Li3Ti3Cl14 in P1, No. 1 was studied in r2SCAN+rVV10, where its cell volume V equals 475.4 Å³ and its number of atoms in the cell equals 20.
Within DFT (PBE), LaIrGe in P-6m2, No. 187 is found to have a unit cell volume of 68.13 Å³ and a number of formula units Z of 1.
Within PET-OMat-S (machine-learned potential), chalcopyrite MgSiAs2 in I-42d, No. 122 is found to have a unit cell volume of 385.8 Å³ and a number of atoms in the cell of 16.
Within r2SCAN+U, Lu4Cu4Mn3FeSc4O20 in P1, No. 1 is found to have a conventional cell volume (36 atoms) of 449.6 Å³.